First-principles data

## Ti4MnIn3 [No. 123]
r2SCAN results
Mn-site V_zz: 3.30 ×10²¹ V/m²
asymmetry parameter η of the Mn EFG tensor: 0.00
magnitude of C_Q(Mn): 26.3 MHz
highest NQR transition frequency for Mn: 7.89 MHz

## Y3Cu11Si4 [No. 194]
r2SCAN results
Y-site V_zz: -1.81 ×10²¹ V/m²
asymmetry parameter η of the Y EFG tensor: 0.65

## C8H16Cl3N4S2Sb [No. 2]
r2SCAN+rVV10 results
Sb-site V_zz: -19.8 ×10²¹ V/m²
asymmetry parameter η of the Sb EFG tensor: 0.58
magnitude of C_Q(Sb): 259 MHz
highest NQR transition frequency for Sb: 73.6 MHz

## Ra2I3Br [C2/m]
r2SCAN+rVV10 results
Br-site V_zz: -0.78 ×10²¹ V/m²
asymmetry parameter η of the Br EFG tensor: 0.25
magnitude of C_Q(Br): 5.82 MHz
highest NQR transition frequency for Br: 2.94 MHz

## CaIr3Ga2 [No. 191]
r2SCAN results
Ca-site V_zz: 0.16 ×10²¹ V/m²
asymmetry parameter η of the Ca EFG tensor: 0.00
magnitude of C_Q(Ca): 0.157 MHz
highest NQR transition frequency for Ca: 0.034 MHz
Ga-site V_zz: -9.75 ×10²¹ V/m²
asymmetry parameter η of the Ga EFG tensor: 0.00

## Ba2LuO3Br [No. 129]
r2SCAN results
Lu-site V_zz: 26.6 ×10²¹ V/m²
asymmetry parameter η of the Lu EFG tensor: 0.00
magnitude of C_Q(Lu): 2245 MHz
highest NQR transition frequency for Lu: 481 MHz
Br-site V_zz: 3.54 ×10²¹ V/m²
asymmetry parameter η of the Br EFG tensor: 0.00

## LiCa3Bi2H [No. 62]
r2SCAN+rVV10 results
Li-site V_zz: 0.114 ×10²¹ V/m²
asymmetry parameter η of the Li EFG tensor: 0.40
magnitude of C_Q(Li): 0.110 MHz
highest NQR transition frequency for Li: 0.057 MHz
H-site V_zz: 0.042 ×10²¹ V/m²
asymmetry parameter η of the H EFG tensor: 0.86

## CuC4N10H10Cl2 [No. 2]
r2SCAN+rVV10 results
Cu-site V_zz: -9.81 ×10²¹ V/m²
asymmetry parameter η of the Cu EFG tensor: 0.03
magnitude of C_Q(Cu): 52.2 MHz
highest NQR transition frequency for Cu: 26.1 MHz
Cl-site V_zz: 11.9 ×10²¹ V/m²
asymmetry parameter η of the Cl EFG tensor: 0.21

## V3Cr3As2 [No. 155]
r2SCAN results
V-site V_zz: -1.27 ×10²¹ V/m²
asymmetry parameter η of the V EFG tensor: 0.23
magnitude of C_Q(V): 1.60 MHz
highest NQR transition frequency for V: 0.341 MHz
Cr-site V_zz: -1.32 ×10²¹ V/m²
asymmetry parameter η of the Cr EFG tensor: 0.17

## TiWZn [No. 129]
r2SCAN results
Ti-site V_zz: -0.14 ×10²¹ V/m²
asymmetry parameter η of the Ti EFG tensor: 0.00
magnitude of C_Q(Ti): 0.833 MHz
highest NQR transition frequency for Ti: 0.179 MHz
W-site V_zz: 8.88 ×10²¹ V/m²
asymmetry parameter η of the W EFG tensor: 0.00

## Sc3Zn2Al4 [No. 12]
r2SCAN results
Zn-site V_zz: 4.35 ×10²¹ V/m²
asymmetry parameter η of the Zn EFG tensor: 0.12
magnitude of C_Q(Zn): 12.8 MHz
highest NQR transition frequency for Zn: 3.84 MHz

## ZrNiIn [No. 189]
r2SCAN results
Zr-site V_zz: 3.11 ×10²¹ V/m²
asymmetry parameter η of the Zr EFG tensor: 0.41
magnitude of C_Q(Zr): 13.2 MHz
highest NQR transition frequency for Zr: 3.86 MHz
In-site V_zz: 5.21 ×10²¹ V/m²
asymmetry parameter η of the In EFG tensor: 0.82

## Bi6AsO12 [R-3]
r2SCAN results
Bi-site V_zz: 18.0 ×10²¹ V/m²
asymmetry parameter η of the Bi EFG tensor: 0.96
magnitude of C_Q(Bi): 184 MHz
highest NQR transition frequency for Bi: 28.2 MHz
As-site V_zz: 0.58 ×10²¹ V/m²
asymmetry parameter η of the As EFG tensor: 0.00

## SrAgF6 [R-3m]
r2SCAN results
Ag-site V_zz: -0.26 ×10²¹ V/m²
asymmetry parameter η of the Ag EFG tensor: 0.00
Sr-site V_zz: -0.30 ×10²¹ V/m²
asymmetry parameter η of the Sr EFG tensor: 0.00
magnitude of C_Q(Sr): 2.18 MHz
highest NQR transition frequency for Sr: 0.364 MHz

## Co2RhSe6 [No. 12]
r2SCAN results
Co-site V_zz: 1.99 ×10²¹ V/m²
asymmetry parameter η of the Co EFG tensor: 0.79
magnitude of C_Q(Co): 20.2 MHz
highest NQR transition frequency for Co: 4.05 MHz
Rh-site V_zz: 3.83 ×10²¹ V/m²
asymmetry parameter η of the Rh EFG tensor: 0.02

## Hf2TaRh5 [No. 55]
r2SCAN results
Hf-site V_zz: -3.24 ×10²¹ V/m²
asymmetry parameter η of the Hf EFG tensor: 0.28
magnitude of C_Q(Hf): 264 MHz
highest NQR transition frequency for Hf: 56.1 MHz
Ta-site V_zz: 14.9 ×10²¹ V/m²
asymmetry parameter η of the Ta EFG tensor: 0.43

## WCo2Rh [No. 63]
r2SCAN results
W-site V_zz: -8.22 ×10²¹ V/m²
asymmetry parameter η of the W EFG tensor: 0.19
Co-site V_zz: 2.34 ×10²¹ V/m²
asymmetry parameter η of the Co EFG tensor: 0.99
magnitude of C_Q(Co): 23.8 MHz
highest NQR transition frequency for Co: 4.56 MHz

## C10H24Br2GeP2 [No. 15]
r2SCAN+rVV10 results
Br-site V_zz: 20.9 ×10²¹ V/m²
asymmetry parameter η of the Br EFG tensor: 0.03
magnitude of C_Q(Br): 156 MHz
highest NQR transition frequency for Br: 77.9 MHz

## Tl2FeHfO6 [No. 146]
r2SCAN+U results
Fe-site V_zz: 1.73 ×10²¹ V/m²
asymmetry parameter η of the Fe EFG tensor: 0.00
Hf-site V_zz: -1.12 ×10²¹ V/m²
asymmetry parameter η of the Hf EFG tensor: 0.00
magnitude of C_Q(Hf): 91.2 MHz
highest NQR transition frequency for Hf: 19.5 MHz

## Ag2MgSnSe4 [No. 82]
r2SCAN+rVV10 results
Mg-site V_zz: -0.121 ×10²¹ V/m²
asymmetry parameter η of the Mg EFG tensor: 0.00
magnitude of C_Q(Mg): 0.581 MHz
highest NQR transition frequency for Mg: 0.174 MHz
Sn-site V_zz: -0.46 ×10²¹ V/m²
asymmetry parameter η of the Sn EFG tensor: 0.00

## Mg8InGa2 [C2/m]
r2SCAN results
In-site V_zz: -4.01 ×10²¹ V/m²
asymmetry parameter η of the In EFG tensor: 0.29
magnitude of C_Q(In): 74.8 MHz
highest NQR transition frequency for In: 12.4 MHz
Ga-site V_zz: 2.62 ×10²¹ V/m²
asymmetry parameter η of the Ga EFG tensor: 0.73

## KTl4F5 [No. 87]
r2SCAN results
K-site V_zz: 0.079 ×10²¹ V/m²
asymmetry parameter η of the K EFG tensor: 0.00
magnitude of C_Q(K): 0.115 MHz
highest NQR transition frequency for K: 0.058 MHz
Tl-site V_zz: 14.3 ×10²¹ V/m²
asymmetry parameter η of the Tl EFG tensor: 0.90

## FeAs2O6 [No. 12]
r2SCAN+U results
Fe-site V_zz: 20.3 ×10²¹ V/m²
asymmetry parameter η of the Fe EFG tensor: 0.03
As-site V_zz: 2.06 ×10²¹ V/m²
asymmetry parameter η of the As EFG tensor: 0.31
magnitude of C_Q(As): 15.5 MHz
highest NQR transition frequency for As: 7.87 MHz

## BaAlPbH [No. 156]
r2SCAN+rVV10 results
Ba-site V_zz: 3.74 ×10²¹ V/m²
asymmetry parameter η of the Ba EFG tensor: 0.00
magnitude of C_Q(Ba): 21.3 MHz
highest NQR transition frequency for Ba: 10.7 MHz
Al-site V_zz: 0.154 ×10²¹ V/m²
asymmetry parameter η of the Al EFG tensor: 0.00

## AgMnV2O7 [No. 5]
r2SCAN+U results
Ag-site V_zz: 10.8 ×10²¹ V/m²
asymmetry parameter η of the Ag EFG tensor: 0.34
Mn-site V_zz: -3.93 ×10²¹ V/m²
asymmetry parameter η of the Mn EFG tensor: 0.13
magnitude of C_Q(Mn): 31.4 MHz
highest NQR transition frequency for Mn: 9.38 MHz

## Ca2In3Si2 [No. 12]
r2SCAN results
Ca-site V_zz: 0.85 ×10²¹ V/m²
asymmetry parameter η of the Ca EFG tensor: 0.57
magnitude of C_Q(Ca): 0.838 MHz
highest NQR transition frequency for Ca: 0.173 MHz
Si-site V_zz: -1.75 ×10²¹ V/m²
asymmetry parameter η of the Si EFG tensor: 0.83

## BaPdSi [No. 198]
r2SCAN results
Ba-site V_zz: -6.22 ×10²¹ V/m²
asymmetry parameter η of the Ba EFG tensor: 0.00
magnitude of C_Q(Ba): 35.5 MHz
highest NQR transition frequency for Ba: 17.7 MHz
Si-site V_zz: 3.37 ×10²¹ V/m²
asymmetry parameter η of the Si EFG tensor: 0.00

## Sc8As3PS4 [No. 166]
r2SCAN results
As-site V_zz: 0.45 ×10²¹ V/m²
asymmetry parameter η of the As EFG tensor: 0.43
magnitude of C_Q(As): 3.40 MHz
highest NQR transition frequency for As: 1.75 MHz
P-site V_zz: 0.36 ×10²¹ V/m²
asymmetry parameter η of the P EFG tensor: 0.00

## TiAsS [No. 71]
r2SCAN results
Ti-site V_zz: 2.06 ×10²¹ V/m²
asymmetry parameter η of the Ti EFG tensor: 0.48
magnitude of C_Q(Ti): 12.3 MHz
highest NQR transition frequency for Ti: 2.57 MHz
As-site V_zz: 16.7 ×10²¹ V/m²
asymmetry parameter η of the As EFG tensor: 0.47

## Ag2Se2O7 [No. 12]
r2SCAN results
Ag-site V_zz: -3.08 ×10²¹ V/m²
asymmetry parameter η of the Ag EFG tensor: 0.87
Se-site V_zz: 16.8 ×10²¹ V/m²
asymmetry parameter η of the Se EFG tensor: 0.02

## MgHf2MnIr2Al2 [No. 115]
r2SCAN results
Mg-site V_zz: -0.05 ×10²¹ V/m²
asymmetry parameter η of the Mg EFG tensor: 0.00
magnitude of C_Q(Mg): 0.255 MHz
highest NQR transition frequency for Mg: 0.077 MHz
Hf-site V_zz: 4.20 ×10²¹ V/m²

## Sr2Pd2Cu15 [No. 166]
r2SCAN results
Sr-site V_zz: 1.07 ×10²¹ V/m²
asymmetry parameter η of the Sr EFG tensor: 0.00
magnitude of C_Q(Sr): 7.91 MHz
highest NQR transition frequency for Sr: 1.32 MHz
Pd-site V_zz: 4.02 ×10²¹ V/m²
asymmetry parameter η of the Pd EFG tensor: 0.00